Computed values

Task: estimate the DFT-PBEsol result for Fe2NiPd intermetallic in C2/m.
Answer: unit cell volume (Z = 2) 96.45 Å³

Task: estimate the DFT-PBE result for the silver indium antimonide Ag3In4Sb in Pm.
Answer: unit-cell volume (Z = 1) 193.0 Å³

Q: What does DFT (r2SCAN) give for the bismuth americium ruthenium oxide BiAm3Ru4O14 in R-3m?
A: The unit cell volume (hexagonal axes, 66 atoms) is 823.0 Å³.

Q: What does DFT (r2SCAN) give for MnCo in Pm-3m?
A: The cell volume V (Z = 1) is 22.94 Å³.

Q: What does r2SCAN+rVV10 give for Ba4(O2)Br6 in P42/nmc?
A: The unit-cell volume is 805.0 Å³ and the number of formula units Z is 2.

Task: estimate the DFT (r2SCAN) result for the strontium copper cobalt nitride Sr2Cu3Co2N3 in Cmcm.
Answer: cell volume (40 atoms) 582.4 Å³

Q: What does PET-OMat-S (machine-learned potential) give for the lead bismuth hafnium oxide PbBi2HfO6 in R3?
A: The unit cell volume (hexagonal axes, Z = 3) is 485.2 Å³ and the volume per atom is 16.17 Å³.

Q: What does r2SCAN+rVV10 give for the lanthanum carbide La9C56 in C2/m?
A: The unit cell volume is 1442 Å³ and the number of atoms in the cell is 130.

Task: estimate the hybrid DFT (HSE06) result for Sc5Ag4Cd intermetallic in P4/mmm.
Answer: unit cell volume 206.1 Å³ and number of formula units Z 1

Q: What does AM05 give for W5Te8 in C2/m?
A: The volume of the conventional unit cell (26 atoms) is 608.9 Å³ and the volume per atom is 23.42 Å³.

Task: estimate the DFT-PBE result for Ti3CN2 in P-3m1.
Answer: unit cell volume 58.73 Å³, number of atoms in the cell 6 and volume per atom 9.788 Å³

Q: What does PET-OMat-S (machine-learned potential) give for Pd7Pb intermetallic in Fm-3m?
A: The unit cell volume is 521.6 Å³ and the number of atoms in the cell is 32.

Task: estimate the rigid-ion Morse (force field) result for Mg2TiO4 (magnesium orthotitanate) in Imma.
Answer: unit cell volume 614.1 Å³, number of atoms in the cell 56 and volume per atom 10.97 Å³

Task: estimate the DFT-PBEsol result for the barium zinc tin arsenide Ba2Zn2SnAs in P-6m2.
Answer: unit cell volume 169.6 Å³ and number of formula units Z 1

Q: What does DFT (r2SCAN) give for YCu3Al2 intermetallic in P6/mmm?
A: The volume of the conventional unit cell is 94.26 Å³, the number of atoms in the cell is 6 and the volume per atom is 15.71 Å³.

Task: estimate the DFT (r2SCAN) result for the titanium tantalum carbide Ti2Ta2C3 in R-3m.
Answer: conventional cell volume (hexagonal axes) 246.3 Å³ and number of atoms in the cell 21

Q: What does DFT (r2SCAN) give for Mg3HgO4 in Cm?
A: The unit cell volume is 210.1 Å³, the number of formula units Z is 2 and the volume per atom is 13.13 Å³.

Q: What does r2SCAN+U give for the zinc nickel fluoride ZnNiF6 in R-3?
A: The conventional cell volume (hexagonal axes) is 265.2 Å³, the number of atoms in the cell is 24 and the volume per atom is 11.05 Å³.

Q: What does HSE06+D3 give for Hg2P2Se6 in C2/c?
A: The unit cell volume (Z = 4) is 976.8 Å³.

Q: What does PET-OMat-S (machine-learned potential) give for Ba2CaSb2 in P-3m1?
A: The unit cell volume (5 atoms) is 209.2 Å³ and the volume per atom is 41.84 Å³.

Task: estimate the PET-OMat-S (machine-learned potential) result for the manganese gold aluminum carbide Mn6AuAlC2 in P4/mmm.
Answer: unit cell volume (Z = 1) 115.9 Å³

Q: What does r2SCAN+rVV10 give for Sc2Se2Te in R3m?
A: The unit cell volume (hexagonal axes, Z = 3) is 386.7 Å³.

Q: What does DFT (r2SCAN) give for Ga3B2As4Sb in Imm2?
A: The volume of the unit cell (Z = 2) is 397.2 Å³ and the volume per atom is 19.86 Å³.

Q: What does DFT (r2SCAN) give for YMn2H in C2?
A: The unit cell volume is 247.0 Å³ and the number of formula units Z is 4.